DFT results

AlB2-type ScB2 in P6/mmm, +1.5% shear strain between [11-20] and [0001] | r²SCAN | electron-phonon coupling constant λ 0.320 | electrons' mean free path at 300 K 13.42 nm
B1 YSe | GGA-PBEsol (remark: doubtful) | electron-phonon coupling constant λ 0.781